Compound, Space group, Method, States at the Fermi level [per eV per atom]
Mn3Ga, P4mm, r2SCAN meta-GGA, 0.73
La3Zn4In2, C2/m, r2SCAN meta-GGA, 0.54
La3CoAl, C2/m, r2SCAN meta-GGA, 0.74
PdZnIn, Cmcm, r2SCAN meta-GGA, 0.27
Li2V6O15, C2/m, r2SCAN+U, 0.12
Hf2MnIr, P4/mmm, r2SCAN meta-GGA, 0.28
La3Ni7Pd2, R-3m, r2SCAN meta-GGA, 0.73
Cu5Ga4, P-1, r2SCAN meta-GGA, 0.28
AgPd2Te3, P-3m1, r2SCAN meta-GGA, 0.21
TiIrGe, Pnma, r2SCAN meta-GGA, 0.77
Y6ScTe8, Fm-3m, r2SCAN+rVV10, 0.46
MnCu5Sn2, P4/mmm, r2SCAN meta-GGA, 0.27
Cr5Ir, P4/mmm, r2SCAN meta-GGA, 0.75
BaCo2Ga9, P6/mmm, r2SCAN meta-GGA, 0.14
MnAg3Zn12, P4/mmm, r2SCAN meta-GGA, 0.27
PuSb (plutonium antimonide), Fm-3m, r2SCAN+rVV10, 0.28